Simulation summary

LaNiSiN (P4/nmm) was studied in PBEsol+DMFT, where its γ equals 4.432 mJ/(mol K²).
Sc2MnPd5 (Pbam) was studied in r²SCAN, where its energy above the hull (EAH) equals 0.0 meV atom⁻¹, its atomisation energy per atom equals 4.81 eV atom⁻¹, its electronic DOS g(EF) equals 0.37 per eV per atom, its Sommerfeld constant without mass enhancement equals 7.04 mJ/(mol K²) and its density equals 8.85 g/cm³.